First-principles data

crystal; space group; theory; remark; result
AlSbO4; P21/c; DFT-r2SCAN; -; "crystal density 5.73 g/cm³; E_compound − E_competing phases 10 meV/atom; E_coh per atom 5.22 eV atom⁻¹"
melt-quenched amorphous Zr0.85La0.15O1.4N0.35; -; r²SCAN+rVV10; a learned potential made the glass; volumetric mass density 5.61 g/cm³